First-principles data

Within r2SCAN linear response, Monte Carlo, Fe$_{2}$BaSe$_{2}$S$_{2}$ (space group C2/m, monoclinic) is found to have a Néel point calculated by the linear-response method of 384 K.
CuSr$_{2}$O$_{2}$Br$_{2}$ (space group I4/mmm, tetragonal) was studied in r2SCAN linear response, Monte Carlo, where its Néel point calculated by the linear-response method equals 196 K.
Within r2SCAN linear response, Monte Carlo, MnHgAgI$_{5}$ (space group P2$_{1}$, monoclinic) (transition: Néel) is found to have a Néel point calculated by the linear-response method of 55 K.
PdCoK$_{2}$F$_{6}$ (space group P4/mmm, tetragonal) was studied in r2SCAN linear response, Monte Carlo, where its Néel point calculated by the linear-response method equals 555 K.
Within r2SCAN linear response, Monte Carlo, FeRbF$_{4}$ (space group P4/mmm, tetragonal) is found to have a Néel point calculated by the linear-response method of 287 K. Experiment gives FeRbF4 (phase not stated) a Néel temperature of 133.8 K (single crystal, Mössbauer spectroscopy).
Within r2SCAN linear response, Monte Carlo, FeCd$_{2}$LiTe$_{4}$ (space group Pm, monoclinic) is found to have a Néel point calculated by the linear-response method of 235 K.
Within r2SCAN linear response, Monte Carlo, Tl2NiPdF6 (space group P4/mmm) is found to have a Néel point calculated by the linear-response method of 536 K.
Within r2SCAN linear response, Monte Carlo, K2Ca2CuO2(CO3)2 (space group Cmce) is found to have a Néel point calculated by the linear-response method of 212 K.
Within r2SCAN linear response, Monte Carlo, VMnTe$_{2}$ (space group R$\bar{3}$m, rhombohedral) (transition: Néel) is found to have a Néel point calculated by the linear-response method of 183 K. Measurements on Mn0.5V0.5Te (alloy, NiAs type, P63/mmc) find a Néel temperature of 205 K (neutron diffraction).
Within r2SCAN linear response, Monte Carlo, TiRbCl$_{4}$ (space group Cmcm, orthorhombic) is found to have a Néel point calculated by the linear-response method of 34 K.